{"formula": "alpha-tungsten hexachloride", "xc": "SCAN", "formation energy [eV/atom]": -1.03, "measured": "formation enthalpy = -593.71 kJ/mol, or -0.87906 eV/atom (α, single crystal, 298.15 K, solution calorimetry)"}